Pnma LaLuO3(100) on top of I-42d CuGaSe2(110); r2SCAN+rVV10 with HSE06 band edges; valence band offset ΔEv (positive if lower in CuGaSe2): -2.28 eV; conduction band offset ΔEc (positive if lower in CuGaSe2): 2.91 eV